First-principles data

MACE-MPA-0 (machine-learned potential) run on Zr3CeO8 (space group Pm-3m, no. 221) finished: unit cell volume = 143.5 Å³, number of formula units Z = 1, volume per atom = 11.96 Å³
r²SCAN run on Ta2Co2Rh (space group P4/mbm) finished: unit cell volume = 138.8 Å³, number of formula units Z = 2
GGA-PBEsol run on LiScC2N4 (space group P2/m, no. 10) finished: unit cell volume (Z = 1) = 89.28 Å³
GGA-PBEsol run on Zn2HgMgTe2Se2 (space group P1, no. 1) finished: unit cell volume = 220.8 Å³, number of formula units Z = 1
DFT-LDA run on Mn5Sc (space group F-43m, no. 216) (remark: not the ground state; doubtful) finished: unit cell volume = 279.0 Å³, number of formula units Z = 4
r2SCAN+rVV10 run on AlICl6 (space group P21, no. 4) finished: unit cell volume (Z = 2) = 454.1 Å³
rVV10 run on TiHfSe4 (space group P2/m, no. 10) finished: unit cell volume = 144.7 Å³, number of formula units Z = 1
r²SCAN run on Ga2Pd (space group Fm-3m, no. 225) finished: unit cell volume = 207.4 Å³, number of atoms in the cell = 12
HSE06+D3(BJ) run on AlInSi2S6 (space group Cm) finished: unit cell volume (20 atoms) = 400.7 Å³
HISS run on RbCuZnSe2 (space group Cmme) finished: unit cell volume (Z = 4) = 529.7 Å³
LAK run on half-Heusler AlLiSi finished: unit cell volume = 207.2 Å³, number of atoms in the cell = 12
GGA-PBEsol run on CdZn3Se4 (space group Amm2, no. 38) finished: unit cell volume = 399.4 Å³, number of formula units Z = 2, volume per atom = 24.96 Å³